AuSb2 (Fm-3m) | PET-MAD-S 1.6 (machine-learned potential) | volume of the unit cell (Z = 4) 317.9 Å³
strontium magnesium osmium oxide (Sr2MgOsO6) (I4/m) | hybrid DFT (HSE06) | unit cell volume 243.8 Å³ | number of atoms in the cell 20
Ru2Al2Ge (P-3m1) | DFT (r2SCAN) | unit-cell volume (5 atoms) 76.98 Å³ | volume per atom 15.40 Å³
Ta-Ir-Al compound Ta3IrAl2 (P6/mmm) | DFT (r2SCAN) | unit cell volume (Z = 2) 197.0 Å³
CrVO4-type GaPO4 (Cmcm) | SevenNet-l3i5+D3(BJ) (machine-learned potential) | conventional cell volume 250.8 Å³ | number of atoms in the cell 24
Li-Pt compound Li2Pt (P63/mmc) | DFT-PBE | volume of the conventional unit cell 83.81 Å³ | number of formula units Z 2
iron cobalt boride (FeCoB2) (P21/m) | DFT-PBEsol | cell volume (Z = 2) 61.01 Å³
Sb3AsTe3 (R-3m) | r²SCAN+rVV10 | conventional cell volume (hexagonal axes) 1284 Å³ | number of formula units Z 6
hafnium zinc carbide (Hf2ZnC) (R-3m) | PET-MAD-S 1.6 (machine-learned potential) | unit cell volume (hexagonal axes) 192.4 Å³ | number of atoms in the cell 12 | volume per atom 16.03 Å³
KHoTe4 (P4/nbm) | r²SCAN+rVV10 | volume of the conventional unit cell 398.0 Å³ | number of formula units Z 2 | volume per atom 33.17 Å³
YGaGeO5 (C2/c) | DFT (r2SCAN) | unit cell volume (32 atoms) 372.5 Å³
CuPtTeO6 (C2/c) | DFT (r2SCAN) | cell volume (36 atoms) 407.2 Å³
terbium manganese iridium arsenide (TbMnIrAs2) (P4/nmm) | DFT-PBE | volume of the unit cell 183.7 Å³ | number of atoms in the cell 10 | volume per atom 18.37 Å³
Ni2Ga3 (P-3m1) | DFT (r2SCAN) | conventional cell volume (5 atoms) 67.95 Å³
ordered BiSb2Te2.5Se0.5 (P3m1) | PBE+D4 | unit cell volume 373.7 Å³ | number of atoms in the cell 12
Mg-Mn-Ga-Sn compound MgMn6Ga4Sn2 (P6/mmm) | DFT (r2SCAN) | volume of the unit cell 215.8 Å³ | number of atoms in the cell 13 | volume per atom 16.60 Å³
Mg-Cu compound MgCu3 (I4/mmm) | DFT (r2SCAN) | cell volume V (8 atoms) 103.4 Å³ | volume per atom 12.92 Å³
SnNbTe4 (P-6m2) | rev-vdW-DF2 | conventional cell volume (Z = 1) 174.1 Å³ | volume per atom 29.02 Å³
CoNiAuCuN (Pmmm) | DFT-PBEsol | volume of the unit cell 55.20 Å³ | number of atoms in the cell 5
Zr-Pd-Li-Ag compound Zr2Pd2LiAg (Amm2) | DFT-PBEsol | volume of the conventional unit cell (Z = 2) 206.1 Å³
KHSeO3 (P-1) | DFT (LDA) | unit cell volume 150.7 Å³ | number of atoms in the cell 12
LaFe2GeSi (I4mm) | DFT (r2SCAN) | unit cell volume (Z = 2) 177.2 Å³ | volume per atom 17.72 Å³
Sm-Pd-Ga compound SmPd2Ga2 (I4/mmm) | DFT-PBE | unit cell volume (10 atoms) 196.0 Å³ | volume per atom 19.60 Å³
InSn2 (I4/mmm) | DFT (r2SCAN) | cell volume (6 atoms) 162.3 Å³ | volume per atom 27.05 Å³